| Crystal | Space group | Functional | Result |
|---|---|---|---|
| Ca2PdAu | P21/m | r²SCAN | interband ε2 (3 eV) 8.0; interband ε2 (5 eV) 3.9 |
| Mg4InBi | P4/mmm | r²SCAN | interband ε2 (3 eV) 28; interband ε2 (5 eV) 4.1 |
| CaCoSi3 | I4mm | r²SCAN | interband ε2 (3 eV) 14; interband ε2 (5 eV) 11 |
| CaAuZnGe2 | I-4m2 | r²SCAN | interband ε2 (0.5 eV) 10; interband ε2 (0.75 eV) 11; interband ε2 (1 eV) 16; interband ε2 (1.25 eV) 22; interband ε2 (1.5 eV) 20; interband ε2 (2 eV) 15 |
| Ca2AuP | Amm2 | r²SCAN | interband ε2 (0.5 eV) 12; interband ε2 (0.75 eV) 10; interband ε2 (1 eV) 7.7; interband ε2 (1.25 eV) 4.7; interband ε2 (1.5 eV) 3.9; interband ε2 (2 eV) 8.4 |
| Ca2LaIr | Pnma | r²SCAN | interband ε2 (0.5 eV) 66; interband ε2 (0.75 eV) 39; interband ε2 (1 eV) 26; interband ε2 (1.25 eV) 21; interband ε2 (1.5 eV) 17; interband ε2 (2 eV) 13 |
| PtCuZnGa | F-43m | r²SCAN | interband ε2 (0.5 eV) 51; interband ε2 (0.75 eV) 18; interband ε2 (1 eV) 6.9; interband ε2 (1.25 eV) 3.8; interband ε2 (1.5 eV) 2.7; interband ε2 (2 eV) 1.4 |
| NbCo2Zn | Fm-3m | r²SCAN | interband ε2 (3 eV) 24; interband ε2 (5 eV) 7.9 |
| NaAg4Br6 | Amm2 | r2SCAN+rVV10 | interband ε2 (3 eV) 0.08; interband ε2 (5 eV) 4.8 |
| Mg7Au2Sn | I4/mmm | r²SCAN | interband ε2 (0.5 eV) 51; interband ε2 (0.75 eV) 38; interband ε2 (1 eV) 28; interband ε2 (1.25 eV) 19; interband ε2 (1.5 eV) 21; interband ε2 (2 eV) 27 |
| Li4Pd3 | I4/mmm | r²SCAN | interband ε2 (0.5 eV) 36; interband ε2 (0.75 eV) 16; interband ε2 (1 eV) 6.8; interband ε2 (1.25 eV) 8.3; interband ε2 (1.5 eV) 11; interband ε2 (2 eV) 9.1 |
| BaAg2InGe | Imm2 | r²SCAN | interband ε2 (3 eV) 12; interband ε2 (5 eV) 5.6 |
| BaMgAg4In2 | R-3m | r²SCAN | interband ε2 (0.5 eV) 77; interband ε2 (0.75 eV) 44; interband ε2 (1 eV) 25; interband ε2 (1.25 eV) 22; interband ε2 (1.5 eV) 18; interband ε2 (2 eV) 11 |
| Zr2Ir5Al | Pbam | r²SCAN | interband ε2 (0.5 eV) 45; interband ε2 (0.75 eV) 43; interband ε2 (1 eV) 35; interband ε2 (1.25 eV) 27; interband ε2 (1.5 eV) 26; interband ε2 (2 eV) 22 |
| Y5CuAl4 | P4/mmm | r²SCAN | interband ε2 (3 eV) 15; interband ε2 (5 eV) 5.1 |
| SrIr2Ga5 | Immm | r²SCAN | interband ε2 (3 eV) 8.6; interband ε2 (5 eV) 7.6 |